Simulation summary

Formula	Space group	Functional	Result
YBiO4	P2/c	GGA-PBEsol	volume of the conventional unit cell 156.0 Å³; number of atoms in the cell 12; volume per atom 13.00 Å³
lithium antimonide	P4/mmm	GGA-PBEsol	unit cell volume 71.63 Å³; number of formula units Z 1
Co2RhAl3	Cmmm	BLYP	cell volume (Z = 2) 152.5 Å³
Ga2BiSb	I-42d	r2SCAN+rVV10	cell volume (16 atoms) 478.7 Å³